Calculated properties

1. gold tantalum bromide (AuTaBr8) (space group P-1): r²SCAN+D4 net magnetic moment 0.00 μB/formula unit
2. Ag2HgSiSe3S (space group Pmn21): HSE06 net magnetic moment 0.00 μB per formula unit
3. Mn2CoRu (space group Imm2): r2SCAN total magnetic moment 0.00 μB/formula unit
4. rubidium gadolinium copper telluride (RbGd2CuTe4) (space group Cmcm): r²SCAN+rVV10 magnetic moment 0.00 μB per formula unit
5. calcium zinc germanide (Ca7Zn4Ge6) (space group Cmmm): r2SCAN total spin moment 0.00 μB/formula unit
6. Ni-Fe compound NiFe (space group Pm-3m): PW91 magnetic moment 3.52 μB per formula unit
7. Ni4SiB (space group P-6): PBEsol net magnetic moment per formula unit 0.00 μB
8. K2MoBr5I (space group I4mm): r2SCAN (remark: another spin order may be lower) total spin moment per formula unit 2.00 μB
9. lithium cobalt sulfide (Li2CoS2) (space group Fdd2): r2SCAN magnetic moment 0.00 μB per formula unit
10. Gd-Sc-Ir compound GdScIr4 (space group F-43m): PBEsol net magnetic moment per formula unit 7.02 μB
11. Pb4IF7 (space group Cmcm): r2SCAN net moment 0.00 μB/formula unit
12. manganese cadmium sulfide (MnCd4S5) (space group P3m1): PBE0 (remark: another spin order may be lower) magnetic moment 5.0 μB per formula unit
13. SiSe2 (silicon diselenide) (space group Pna21): r2SCAN net magnetic moment per formula unit 0.00 μB
14. Cd3ZnSe4 (space group P-43m): r2SCAN total spin moment 0.00 μB/formula unit
15. potassium manganese fluoride (K6MnF8) (space group Fm-3m): r²SCAN+U (remark: the magnetic order is undecided) net moment per formula unit 5.00 μB
16. Zr-Be compound ZrBe2 (space group P63/mmc): r2SCAN total spin moment per formula unit 0.00 μB